In<sub>2</sub>GaNAs<sub>2</sub> (space group #156) by r2SCAN meta-GGA => E<sub>form</sub> -0.2 eV per atom
GeMg<sub>4</sub>SeTe<sub>4</sub> (space group #139), under an applied pressure of 4 GPa by r2SCAN meta-GGA => a 4.065 Å, lattice constant c 28.87 Å, ρ<sub>calc</sub> 5.286 g/cm3, mean NN distance 2.826 Å, ⟨d⟩ from the Ge site to its 6 NNs 2.880 Å
Hf2Fe3Ru (space group P63/mmc) by r2SCAN meta-GGA => PDOS(E<sub>F</sub>) of hafnium 5d orbitals per eV per atom of Hf 0.41, PDOS(E<sub>F</sub>) of iron 3d orbitals per eV per atom of Fe 0.50, PDOS(E<sub>F</sub>) of ruthenium 4d orbitals per eV per atom of Ru 0.48
alpha-SnO (space group #129), Ga-K pair (Ga<sub>Sn</sub>–K<sub>Sn</sub>) by r2SCAN meta-GGA => binding energy (Ga<sub>Sn</sub>′ + K<sub>Sn</sub>′ → (Ga<sub>Sn</sub>-K<sub>Sn</sub>)′′, isolated defects minus complex) -0.08 eV
Y<sub>3</sub>Ag<sub>2</sub>Al<sub>9</sub> (space group #71) by r2SCAN meta-GGA => critical temperature T<sub>c</sub> (Coulomb pseudopotential μ* = 0.10) 0.00 K, critical temperature T<sub>c</sub> (Coulomb pseudopotential μ* = 0.16) 0.00 K
TaMoN(001)/Ba<sub>3</sub>In<sub>2</sub>O<sub>6</sub>(001) interface by r2SCAN+rVV10 => shortest nearest-neighbor distance across the interface 2.06 Å, interface dipole barrier 0.25 eV
BeHfN<sub>2</sub> (space group #156) by HSE06 hybrid DFT => calculated direct gap E<sub>g</sub>^dir 3.90 eV
In(101) on YF3(010) (β-YF3 structure) by r2SCAN+rVV10 with HSE06 band edges => E<sub>c</sub> − E<sub>F</sub> at the interface 3.52 eV
Mg<sub>5</sub>NiIn (space group #123), ε<sub>biax</sub> = -1.5% in the (001) plane by HSE06 hybrid DFT => DOS within ~0.2 eV of E<sub>F</sub> 0.299 states/eV per atom
MnIO<sub>2</sub> (space group #166) by r2SCAN+U => g(E<sub>F</sub>) 0.27 per eV per atom
Li<sub>3</sub>Sc(BO<sub>3</sub>)<sub>2</sub> (space group #14) by r2SCAN meta-GGA => rms atomic displacement of lithium per Cartesian direction at 0 K 0.086 Å, rms atomic displacement of scandium per Cartesian direction at 0 K 0.041 Å, rms atomic displacement of boron per Cartesian direction at 0 K 0.052 Å, rms atomic displacement of oxygen per Cartesian direction at 0 K 0.057 Å
Fe6Ge2Si (space group P-62m) by r2SCAN meta-GGA => plasma frequency 3.32 eV, root-mean-square Fermi velocity 3.92 ×10⁵ m/s, interconnect figure of merit ρλ 23.7 ×10⁻¹⁶ Ω m², ω<sub>p</sub>,min 3.16 eV, maximum plasma frequency 3.62 eV, figure of merit ρλ along the optimal transport axis 18.0 ×10⁻¹⁶ Ω m²
Y<sub>2</sub>Au<sub>5</sub>F<sub>21</sub> (space group #13), (10-2)-oriented surface, F termination above F and F, from the bulk band edges by HSE06 hybrid DFT => surface EA 6.4 eV
AgTiMoO6 (space group P1) by r2SCAN meta-GGA (remark: without LO-TO splitting) => highest phonon wavenumber at q = 0 (without LO–TO splitting) 822 cm^-1
Ba<sub>3</sub>NiSn<sub>2</sub>O<sub>9</sub> (space group #164), T = 300 K by r2SCAN+U => phonon frequency below which 50% of the heat is carried for a grain size of 100 nm 75 cm^-1, phonon frequency below which 90% of the heat is carried for a grain size of 100 nm 259 cm^-1
CaMg<sub>3</sub>(CO<sub>3</sub>)<sub>4</sub> (space group #155), substitutional Al impurity at the Mg site (Al<sub>Mg</sub>) by DD-RSH-CAM => (0/+1) CTL above the VBM 7.79 eV, (0/+1) CTL below the CBM 2.36 eV, (−3/−2) CTL above the VBM 8.51 eV, (−3/−2) CTL below the CBM 1.64 eV
Y2Al3Si4 (space group Cmce) by r2SCAN meta-GGA => V<sub>zz</sub> at the Y nucleus 0.76 ×10²¹ V/m², (V<sub>xx</sub> − V<sub>yy</sub>)/V<sub>zz</sub> at the Y site 0.15
C<sub>12</sub>H<sub>12</sub>HoNaO<sub>12</sub> (space group #20), (001)-oriented surface, O termination above O and O, from the bulk band edges by r2SCAN+rVV10 (remark: 4f levels left out) => surface EA 4.2 eV
Hg5S3Se2 (space group C2) by HSE06 hybrid DFT (remark: doubtful: it includes the strain energy of another functional's geometry) => E<sub>form</sub> -0.2 eV per atom
SnB2O3F2 (space group P31m), sheet, 5 layers by rVV10 => cleavage energy 3.0 J m⁻²
CaCoSi<sub>4</sub>O<sub>10</sub> (space group #68) by r2SCAN+U => hole eff. mass (b direction) 11 m_0, m<sub>h</sub>* along a 11 m_0
Ba<sub>2</sub>Zn<sub>2</sub>Sn (space group #65) by r2SCAN meta-GGA => unsigned quadrupole coupling constant (QCC) of Zn 16.9 MHz, highest Zn NQR frequency 4.76 MHz, V<sub>zz</sub> at the Sn nucleus -18.8 ×10²¹ V/m², (V<sub>xx</sub> − V<sub>yy</sub>)/V<sub>zz</sub> at the Sn site 0.35
BaSi<sub>6</sub>N<sub>8</sub> (space group #44), T = 600 K by r2SCAN meta-GGA => phonon frequency below which 50% of the heat is carried 172 cm^-1, phonon frequency below which 90% of the heat is carried 438 cm^-1
Al4SnO7 (space group Pmn21), V on Al's site, site 4b at 0.24 0.67 0.01 by HSE06 hybrid DFT => (+1/+2) CTL above the VBM 0.49 eV, (+1/+2) CTL below the CBM 4.17 eV, (0/+1) CTL above the VBM 1.55 eV, (0/+1) CTL below the CBM 3.12 eV, (−1/0) CTL above the VBM 4.31 eV, (−1/0) CTL below the CBM 0.36 eV